Simulation summary

Q: What does r²SCAN give for ordered Ba₀.₂₅Sr₀.₂₅Ca₀.₅ (No. 8)?
A: The nearest-neighbour spacing d(Ca–Ca) is 4.06 Å, the Sr–Ca nearest-neighbor distance is 4.10 Å and the Ba–Ca nearest-neighbor distance is 4.11 Å.

Q: What does r²SCANh give for ThOTe (No. 129)?
A: The magnetization M is 0.00 μ_B/atom.

Task: estimate the r²SCAN with HSE06 band edges result for N on Al's site in 4H-AlN (P63mc) (site 2a at 0 0 0) (remark: further charges may be stable).
Answer: (+1/+2) CTL above the VBM 1.38 eV, (+1/+2) CTL below the CBM 3.93 eV, (0/+1) CTL above the VBM 2.34 eV, (0/+1) CTL below the CBM 2.96 eV, (-1/0) CTL above the VBM 2.84 eV and (-1/0) CTL below the CBM 2.47 eV

Task: estimate the r²SCAN+rVV10 result for cubic BaZrO₃(100)/trirutile MgTa₂O₆(100).
Answer: work of separation W_sep 1.48 J/m^2, minimum interfacial distance 1.83 Å and interfacial dipole -2.04 eV

Task: estimate the PBEsol result for Cd3ZnSe2Te2 (P3m1).
Answer: lowest Γ-point phonon frequency excluding acoustic modes (imaginary reported as negative) 26.59 1/cm, directionally averaged lattice thermal conductivity κL at 300 K 4.684 W m-1 K-1, 300 K lattice thermal conductivity (LTC) transverse to the c axis 4.863 W m-1 K-1, lattice thermal conductivity parallel to c (300 K) 4.326 W m-1 K-1 and isotropic average of the lattice thermal conductivity tensor at 300 K in the absence of isotopic disorder 4.769 W m-1 K-1

Q: What does r²SCAN give for Zr₂Ni₃Ge (No. 194)?
A: The formation energy per atom is -0.55 eV atom⁻¹.

Task: estimate the MACE-MPA-0 (machine-learned potential) result for Cd₇S₂Se₂Te₃ (No. 166).
Answer: lowest Γ-point phonon frequency excluding acoustic modes (imaginary reported as negative) -43.01 1/cm

Q: What does r²SCAN give for Na₄Np₃TiS₈ (No. 166)?
A: The average partial charge on sodium by Bader partitioning is 0.87 e, the average partial charge on neptunium by Bader partitioning is 1.87 e, the average partial charge on titanium by Bader partitioning is 1.70 e and the average partial charge on sulfur by Bader partitioning is -1.34 e.

Task: estimate the r²SCAN result for Zr2Rh4Zn3 (C2/m).
Answer: principal component of the electric field gradient at the zirconium site 3.57 ×10²¹ V/m², quadrupole asymmetry parameter for zirconium 0.27, magnitude of e²qQ/h at the Zr site 15.2 MHz and highest-frequency Zr NQR line 4.49 MHz

Task: estimate the HSE06 result for a V_Sc× center in Sc₂FePt (No. 225) (32-atom supercell).
Answer: near-Fermi-level density of states (DOS, window half-width ≈ 0.4 eV) 0.323 states/eV per atom

Task: estimate the HSE06 result for La₂SbS₅Br (No. 62).
Answer: calculated direct gap Eg^dir 2.12 eV, calculated fundamental gap including spin–orbit effects 2.10 eV and calculated SOC-corrected minimum direct gap 2.10 eV

Q: What does r²SCAN give for ScHf₂TaCo₈ (No. 160)?
A: The Sc magnetic moment is -0.27 Bohr magnetons and the Ta magnetic moment is -0.32 Bohr magnetons.

Task: estimate the r²SCAN result for Au2In2TeSe3 (P1).
Answer: highest phonon frequency at q = 0 for the cell used in the calculation 228.3 1/cm and energy of mixing ΔE_mix (reference states: AuInTe₂ and AuInSe₂, both in space group P1) 4.579 meV per atom

Q: What does r²SCAN with hybrid band edges give for the a-Al₀.₅Ge₀.₅O₁.₅N₀.₁₇/GaN heterojunction (remark: a learned potential made the glass; this method failed a lab check: barrier for electrons)?
A: The electron injection barrier is 1.778 eV.

Q: What does r²SCAN give for CeNbO₄I (No. 12)?
A: The oxygen 2p occupation number per atom is 4.7, the band center ε_2p − EF of occupied O states is -3.89 eV, the iodine 5p occupation number per atom is 5.1 and the band center ε_5p − EF of occupied I states is -2.11 eV.

Task: estimate the r²SCAN+rVV10 result for amorphous 55SiO₂-45GeO₂ (mol%) (remark: a learned potential made the glass; the cells have voids).
Answer: ⟨Z*⟩ of Ge 3.19 e, ⟨Z*⟩ of O -1.63 e and ⟨Z*⟩ of Si 3.28 e

Q: What does r²SCAN give for BaCu₅In₂ (No. 71)?
A: The plasma energy is 5.07 eV, the square root of the mean-square Fermi velocity is 6.70 ×10⁵ m/s, the ρ·λ is 13.5 ×10⁻¹⁶ Ω m², the minimum plasma frequency is 4.56 eV, the maximum Drude plasma frequency is 5.54 eV and the product of resistivity and electron mean free path along the most favourable axis is 11.5 ×10⁻¹⁶ Ω m².

Q: What does r²SCAN+rVV10 with HSE06 band edges give for orthorhombic GeS(100)/monoclinic CaTiSiO₅(100)?
A: The valence band offset (GeS relative to CaTiSiO₅) is 3.58 eV and the conduction band offset (GeS relative to CaTiSiO₅) is 0.53 eV.

Task: estimate the r²SCAN and HSE06 result for SrCu₄TiO(PO₄)₄ (No. 90).
Answer: highest infrared-active longitudinal optical mode frequency 1196 1/cm

Q: What does r²SCAN + SOC give for p-type conduction in CsVO₃ (No. 57) (remark: The holes are so heavy that they may hop rather than move in bands, which the calculation assumes)?
A: The thermopower at 300 K for a doping level of 1e+18 cm⁻³ is 808 uV/K, the thermopower at 300 K for a doping level of 1e+19 cm⁻³ is 610 uV/K, the thermopower at 300 K for a doping level of 1e+20 cm⁻³ is 412 uV/K and the thermopower at 300 K for a doping level of 1e+21 cm⁻³ is 215 uV/K.

Q: What does r²SCAN + SOC give for electrons in Cu2ZnSiTeS3 (Cm)?
A: The thermopower at 900 K for a doping level of 1e+18 cm⁻³ is -547 uV/K, the thermopower at 900 K for a doping level of 1e+19 cm⁻³ is -357 uV/K, the thermopower at 900 K for a doping level of 1e+20 cm⁻³ is -193 uV/K and the thermopower at 900 K for a doping level of 1e+21 cm⁻³ is -95 uV/K.

Task: estimate the HSE06 result for the Ga_Sn–V_O complex in alpha-SnO (No. 129).
Answer: binding energy of the complex for Ga_Sn′ + V_O•• -> (Ga_Sn–V_O)• (> 0 is attractive) 0.71 eV and binding energy of the complex for Ga_Sn′ + V_O× -> (Ga_Sn–V_O)′ (> 0 is attractive) 0.17 eV

Task: estimate the r²SCAN result for Ca3Ir2Sn4 (C2/m).
Answer: volume per atom 25.0 A^3/atom

Task: estimate the r²SCAN and HSE06 result for AuF₄ (No. 43).
Answer: maximum longitudinal piezoelectric stress coefficient 0.17 C m⁻², longitudinal d_max 4.3 pC/N, largest piezoelectric shear constant d 4.2 pC/N, unsigned hydrostatic piezo coefficient dh 5.6 pC/N, maximum longitudinal piezoelectric voltage coefficient 138 mV m/N and highest thickness coupling coefficient k_t² 2.7 %

Task: estimate the r²SCAN+rVV10 result for C10H4N2S2 (P-1).
Answer: elastic constant C45 3.8 GPa, elastic constant C46 -2.5 GPa and elastic constant C56 -2.0 GPa

Task: estimate the r²SCAN result for Ir and O on each other's sites in IrO2 (Pa-3) (charge: 0) (remark: ends as another defect, in which an exchanged atom lies far from the site that it was given).
Answer: formation energy of a close antisite pair 7.31 eV

Task: estimate the r²SCAN result for SrFeTa₂N₄ (No. 63).
Answer: plasma energy 1.60 eV, square root of the mean-square Fermi velocity 3.05 ×10⁵ m/s, ρ·λ 66.4 ×10⁻¹⁶ Ω m², minimum plasma frequency 0.85 eV, maximum Drude plasma frequency 2.30 eV and product of resistivity and electron mean free path along the most favourable axis 37.9 ×10⁻¹⁶ Ω m²

Task: estimate the r²SCAN result for GdMoN₃ (No. 15).
Answer: Weiss temperature -13 K

Q: What does r²SCAN give for Sc₄GeC₂Bi (No. 187)?
A: The density of states at the Fermi level with spin-orbit coupling is 0.34 per eV per atom.

Task: estimate the r²SCAN result for TcSi (No. 198).
Answer: bulk resistivity at room temperature 67.0 μΩ-cm

Task: estimate the r²SCAN result for BaPt₂In₉ (No. 191).
Answer: ⟨V_Bader⟩(Ba) 32.4 Å³, ⟨V_Bader⟩(Pt) 24.0 Å³ and ⟨V_Bader⟩(In) 25.4 Å³

Q: What does r²SCAN+U shifted to the HSE06 gap give for Sr3NiGe2O8 (P-3m1)?
A: The n∞ is 1.82, the clamped-ion dielectric permittivity ε(∞) is 3.33, the n at 589 nm is 1.85, the birefringence in the long-wavelength limit is 0.057, the birefringence Δn at 589 nm is 0.058 and the Vd is 45.